## SnZn2Hf [P4/mmm]
r2SCAN results
energy above the hull (EAH): 13 meV atom⁻¹
atomization energy per atom: 3.36 eV atom⁻¹
density of states at the Fermi level: 0.30 per eV per atom
γ$_{band}$: 2.88 mJ/(mol K²)
calculated density: 9.99 g cm⁻³
ΔH$_{f}$ (incl. SOC): -0.222 eV atom⁻¹

## Bi$_{4}$InPd$_{15}$ [#123]
r2SCAN results
energy above the hull (EAH): 16 meV atom⁻¹
atomization energy per atom: 3.93 eV atom⁻¹
density of states at the Fermi level: 0.60 per eV per atom
γ$_{band}$: 28.4 mJ/(mol K²)
calculated density: 12.46 g cm⁻³
ΔH$_{f}$ (incl. SOC): -0.239 eV atom⁻¹

## W3MoCr4 [P4/mmm]
r2SCAN results
energy above the hull (EAH): 157 meV atom⁻¹
atomization energy per atom: 5.28 eV atom⁻¹
density of states at the Fermi level: 0.47 per eV per atom
γ$_{band}$: 8.96 mJ/(mol K²)
calculated density: 13.02 g cm⁻³
ΔH$_{f}$ (incl. SOC): 0.161 eV atom⁻¹

## CuGaPdZr [#216]
r2SCAN results
energy above the hull (EAH): 66 meV atom⁻¹
atomization energy per atom: 4.68 eV atom⁻¹
density of states at the Fermi level: 0.34 per eV per atom
γ$_{band}$: 3.20 mJ/(mol K²)
calculated density: 8.76 g cm⁻³

## P$_{3}$SbSe$_{2}$Y$_{6}$ [#12]
r2SCAN results
energy above the hull (EAH): 20 meV atom⁻¹
atomization energy per atom: 5.44 eV atom⁻¹
density of states at the Fermi level: 0.31 per eV per atom
γ$_{band}$: 8.8 mJ/(mol K²)
calculated density: 5.14 g cm⁻³
ΔH$_{f}$ (incl. SOC): -1.900 eV atom⁻¹

## V2MoMn3B4 [Amm2]
r2SCAN results
energy above the hull (EAH): 34 meV atom⁻¹
atomization energy per atom: 5.49 eV atom⁻¹
density of states at the Fermi level: 0.39 per eV per atom
γ$_{band}$: 9.2 mJ/(mol K²)
calculated density: 6.93 g cm⁻³

## Cu$_{7}$La$_{2}$Zn$_{3}$ [#10]
r2SCAN results
energy above the hull (EAH): 2 meV atom⁻¹
atomization energy per atom: 3.52 eV atom⁻¹
density of states at the Fermi level: 0.55 per eV per atom
γ$_{band}$: 15.6 mJ/(mol K²)
calculated density: 7.82 g cm⁻³

## CuGaMnRh [#216]
r2SCAN results
energy above the hull (EAH): 70 meV atom⁻¹
atomization energy per atom: 4.23 eV atom⁻¹
density of states at the Fermi level: 0.39 per eV per atom
γ$_{band}$: 3.72 mJ/(mol K²)
calculated density: 9.00 g cm⁻³

## B$_{2}$EuIr$_{2}$ [#70]
r2SCAN results
energy above the hull (EAH): 0.0 meV atom⁻¹
atomization energy per atom: 6.55 eV atom⁻¹
density of states at the Fermi level: 0.36 per eV per atom
γ$_{band}$: 4.25 mJ/(mol K²)
calculated density: 12.34 g cm⁻³
ΔH$_{f}$ (incl. SOC): -0.777 eV atom⁻¹

## Al$_{8}$La$_{3}$Pd$_{3}$ [#12]
r2SCAN results
energy above the hull (EAH): 82 meV atom⁻¹
atomization energy per atom: 4.45 eV atom⁻¹
density of states at the Fermi level: 0.41 per eV per atom
γ$_{band}$: 13.6 mJ/(mol K²)
calculated density: 5.66 g cm⁻³

## TlSe-type In$_{0.5}$Ga$_{0.5}$Te
r²SCAN+rVV10 results
energy above the hull (EAH): 79 meV atom⁻¹
atomization energy per atom: 3.02 eV atom⁻¹
density of states at the Fermi level: 0.05 per eV per atom
γ$_{band}$: 0.22 mJ/(mol K²)
calculated density: 6.12 g cm⁻³
ΔH$_{f}$ (incl. SOC): -0.339 eV atom⁻¹

## Hf2Ni4ZnAl [P-3m1]
r2SCAN results
energy above the hull (EAH): 5 meV atom⁻¹
atomization energy per atom: 5.09 eV atom⁻¹
density of states at the Fermi level: 0.65 per eV per atom
γ$_{band}$: 12.32 mJ/(mol K²)
calculated density: 10.06 g cm⁻³
ΔH$_{f}$ (incl. SOC): -0.542 eV atom⁻¹